Simulation summary

DFT-r2SCAN gives LaNiGe2Si (I4mm) an elastic constant (C11) of 169 GPa, an elastic constant (C12) of 77.4 GPa, an elastic constant (C13) of 67.4 GPa, an elastic constant (C33) of 179 GPa, an elastic constant (C44) of 67.0 GPa and an elastic constant (C66) of 59.5 GPa.